Computed values

Crystal & Space group & Functional & Volume of the unit cell (Z = 2) [Å³] \\
\hline
Na$_2$V$_2$OSe$_2$ & I4/mmm & r2SCAN+rVV10 & 243.6 \\